Calculated properties

PBEsol predicts that PbSi$_{5}$ (space group P2$_{1}$/m) has a volume of the conventional unit cell (12 atoms) of 272.0 Å³. r2SCAN gives KTi4CO4 (space group R-3m) a conventional cell volume (hexagonal axes, Z = 3) of 321.9 Å³. MACE-MPA-0 (machine-learned potential) gives BeTa$_{2}$ (space group I4/mcm) a conventional cell volume (Z = 4) of 178.3 Å³. PBEsol gives BaIrGeO6 (space group P312) (remark: doubtful) a conventional cell volume (9 atoms) of 130.3 Å³. LDA predicts that In$_{2}$SbTe (space group P4/mmm) has a unit cell volume (Z = 1) of 110.8 Å³ and a volume per atom of 27.69 Å³. HSE06 gives ordered Hg$_{0.2}$Zn$_{0.8}$Te (space group I-4m2) a unit-cell volume (20 atoms) of 604.1 Å³. PBEsol gives PdBa$_{2}$O$_{4}$ (space group Cmmm) a cell volume V of 265.3 Å³ and a number of formula units Z of 2. PBEsol predicts that SnGe$_{2}$ (space group P3m1) has a volume of the unit cell (Z = 2) of 160.3 Å³. r2SCAN gives Rb$_{6}$Te$_{2}$O$_{3}$F$_{2}$ (space group R3m) a volume of the unit cell (hexagonal axes, 39 atoms) of 1081 Å³. r2SCAN+U gives FeKO$_{2}$ (space group I-4) a unit cell volume (Z = 10) of 608.8 Å³. r2SCAN predicts that Zr3InC2 (space group P63/mmc) has a unit-cell volume (12 atoms) of 199.7 Å³ and a volume per atom of 16.64 Å³. HSE06 gives Li$_{4}$Rh$_{2}$La (space group I4/mmm) a unit-cell volume of 221.7 Å³, a number of atoms in the cell of 14 and a volume per atom of 15.84 Å³. r2SCAN predicts that AlPt$_{2}$Pd$_{2}$ (space group C2/m) has a cell volume of 147.7 Å³ and a number of atoms in the cell of 10. PBEsol predicts that Ga4AlAs5 (space group I-4) has a unit cell volume of 453.9 Å³, a number of atoms in the cell of 20 and a volume per atom of 22.70 Å³. r2SCAN50 gives BiNaSe$_{2}$ (space group R-3m) a cell volume (hexagonal axes, Z = 3) of 315.3 Å³. r2SCAN predicts that YTaN (space group P4/nmm) has a conventional cell volume of 1236 Å³ and a number of formula units Z of 26. r2SCAN predicts that CuAg (space group Pm-3m) has a conventional cell volume of 28.80 Å³ and a number of atoms in the cell of 2. PBE gives In$_{4}$Pt (space group I4$_{1}$/amd) a volume of the conventional unit cell (Z = 4) of 507.6 Å³ and a volume per atom of 25.38 Å³. LDA predicts that FeMoPBi (space group P3m1) (remark: doubtful) has a conventional cell volume (4 atoms) of 63.57 Å³ and a volume per atom of 15.89 Å³. LDA predicts that CuBa$_{2}$H$_{6}$ (space group I4/mmm) has a unit cell volume (Z = 2) of 224.0 Å³ and a volume per atom of 12.45 Å³. MACE-MPA-0 (machine-learned potential) predicts that ordered BeHg$_{0.5}$Zn$_{0.5}$Se$_{2}$ (space group Cm) has a unit-cell volume of 352.7 Å³ and a number of atoms in the cell of 16. PBEsol gives Zn$_{2}$BeS$_{2}$Se (space group Imm2) a unit cell volume (12 atoms) of 220.4 Å³ and a volume per atom of 18.37 Å³. HSEsol predicts that LiKGeF$_{6}$ (space group P6$_{3}$mc) has a unit cell volume (18 atoms) of 245.7 Å³. r2SCAN+D3(BJ)-ATM predicts that PdV$_{2}$CaO$_{8}$ (space group P-3) has a unit cell volume of 154.9 Å³ and a number of atoms in the cell of 12.